First-principles data

When a neutral As vacancy (next to 2 B) in As3B2In2P in Cm, #8 (32-atom cell) is calculated with r2SCAN meta-GGA, the maximum change in position of a host atom is 0.484 angstrom.